compound, space group, system, method, result
Ba5Ru2O9Cl2, "P63/mmc, No. 194", -, r2SCAN, maximum phonon frequency 765 cm-1; average phonon frequency 258 cm-1; Debye temperature θD from the average phonon frequency 495 K; width of the largest phonon bandgap 28 cm-1; E_ZPE 48.0 meV/atom; mass-specific isochoric heat capacity at 298 K 0.345 J/(g K)
U2Os2Zn, Immm, -, r2SCAN, N(EF) with SOC 1.44 per eV per atom
PtSeTe on GeH, -, -, r²SCAN+rVV10, binding energy per unit area 8.87 meV/Å²; interlayer distance 2.89 Å; interlayer dipole step 0.00900 eV
YRh2IrC, "P4/mmm, No. 123", -, r2SCAN, Vzz at the Y nucleus 1.89 ×10²¹ V/m²; EFG asymmetry parameter η at the Y site 0.00; Vzz at the C nucleus -1.16 ×10²¹ V/m²; EFG asymmetry parameter η at the C site 0.00
Sr2CeNpS6, "P21/c, No. 14", -, r²SCAN+rVV10, Np-projected spin moment magnitude from a calculation with spin-orbit coupling 2.72 μB; total spin moment M_spin with spin–orbit coupling (SOC) 2.86 μB per formula unit
SrZnSbO, "P3m1, No. 156", -, r²SCAN+rVV10, mean atomic volume 23 Å³ per atom
TiMoS2Te2, "P-6m2, No. 187", cell parameters taken from ZrMoS2Te2, HSE06, magnetic moment per atom 0.0 μ_B/atom
zinc-blende cadmium telluride, -, (Ag(Cd)–V(Te)) defect complex, HSE06, "binding energy of the complex (Fermi energy at the valence band edge, positive if bound) 0.66 eV; binding energy of the complex (Fermi energy at mid-gap, positive if bound) 0.82 eV; binding energy of the complex (Fermi energy at the conduction band edge, positive if bound) 0.35 eV; binding energy of the complex (neutral defects, positive if bound) 1.41 eV"